We ran PBE on NiPb2 in Pnnm and found that its unit cell volume is 146.4 Å³, its number of formula units Z is 2 and its volume per atom is 24.40 Å³.
We ran MACE-MPA-0 (machine-learned potential) on Au<sub>3</sub>Sn in Pmmn, #59 and found that its unit cell volume is 157.7 Å³, its number of formula units Z is 2 and its volume per atom is 19.71 Å³.
We ran r²SCAN on CoNiPd<sub>4</sub> in Cmmm, #65 and found that its unit cell volume (12 atoms) is 165.1 Å³.
When MnRu<sub>5</sub> in P2/m, #10 is calculated with PBEsol, the unit cell volume (Z = 1) is 78.15 Å³.
We ran r²SCAN on KFeInH6 in P312 and found that its unit cell volume (Z = 1) is 106.1 Å³ and its volume per atom is 11.79 Å³.
When AgCo<sub>3</sub>Nb<sub>2</sub> in R-3m, #166 is calculated with MACE-MPA-0 (machine-learned potential), the unit cell volume (hexagonal axes, 18 atoms) is 253.1 Å³.
When Bi2Cu2InO4S2 in I4/mmm is calculated with r²SCAN+rVV10, the unit cell volume is 337.0 Å³, the number of formula units Z is 2 and the volume per atom is 15.32 Å³.
When BHf<sub>2</sub>O in Fd-3m, #227 is calculated with r²SCAN, the unit cell volume (64 atoms) is 828.2 Å³.
When IRhRuY<sub>2</sub> in P6<sub>3</sub>mc, #186 is calculated with r²SCAN+rVV10, the unit cell volume is 258.0 Å³ and the number of formula units Z is 2.
We ran HSE06 on AlB2-type B<sub>2</sub>Mn in P6/mmm, #191 and found that its unit cell volume (Z = 1) is 24.84 Å³.
When InIr in Pm-3m is calculated with PW91, the unit cell volume is 34.35 Å³ and the number of formula units Z is 1.
When Cl<sub>4</sub>F<sub>2</sub>MoW in Cm, #8 is calculated with r²SCAN+rVV10, the unit cell volume is 325.0 Å³ and the number of formula units Z is 2.
We ran PET-OMat-S (machine-learned potential) on C<sub>3</sub>W<sub>2</sub> in Cmcm, #63 and found that its unit cell volume is 195.1 Å³ and its number of formula units Z is 4.
When Ni<sub>3</sub>Se<sub>4</sub>Tl<sub>2</sub> in Fmmm, #69 is calculated with MACE-MPA-0 (machine-learned potential), the unit cell volume is 822.9 Å³, the number of atoms in the cell is 36 and the volume per atom is 22.86 Å³.
When RbPbI3 in Cmcm is calculated with PET-MAD-S 1.6 (machine-learned potential), the unit cell volume (20 atoms) is 887.9 Å³.
When Mg2Al2TeSe4 in P-3m1 is calculated with rev-vdW-DF2, the unit cell volume is 223.0 Å³, the number of atoms in the cell is 9 and the volume per atom is 24.78 Å³.